{"formula": "monoclinic LaCeI5", "sg": "P21/m", "xc": "r²SCAN+rVV10", "per-atom electron population of the occupied I(5p) states": 5.2, "centroid of the occupied I 5p PDOS (E_VBM = 0) [eV]": -3.77}
{"formula": "cubic LiRa2ReO6", "sg": "Fm-3m", "xc": "r2SCAN", "per-atom electron population of the occupied Re(5d) states": 3.9, "centroid of the occupied Re 5d PDOS (E_VBM = 0) [eV]": -4.39, "per-atom electron population of the occupied O(2p) states": 5.0, "centroid of the occupied O 2p PDOS (E_VBM = 0) [eV]": -1.81}
{"formula": "Sc2AuZn2", "sg": "Cm", "xc": "r2SCAN", "per-atom electron population of the occupied Sc(3d) states": 2.0, "centre of gravity of the occupied Sc 3d states with respect to the Fermi energy [eV]": -1.81, "per-atom electron population of the occupied Au(5d) states": 9.6, "centre of gravity of the occupied Au 5d states with respect to the Fermi energy [eV]": -5.40, "per-atom electron population of the occupied Zn(3d) states": 10, "centre of gravity of the occupied Zn 3d states with respect to the Fermi energy [eV]": -7.47}
{"formula": "trigonal Pd2SbTe3", "sg": "P-3m1", "xc": "r2SCAN", "per-atom electron population of the occupied Te(5s) states": 1.9, "centre of gravity of the occupied Te 5s states with respect to the Fermi energy [eV]": -11.66, "per-atom electron population of the occupied Te(5p) states": 4.1, "centre of gravity of the occupied Te 5p states with respect to the Fermi energy [eV]": -3.39}